DFT results

GaIr₂Sc₂ in Immm | r2SCAN | plasma frequency 3.85 eV | rms Fermi velocity 4.76 ×10⁵ m/s | resistivity times mean free path 17.0 ×10⁻¹⁶ Ω m² | lowest plasma frequency 2.91 eV | highest plasma frequency 5.14 eV | resistivity times mean free path along best axis 10.4 ×10⁻¹⁶ Ω m²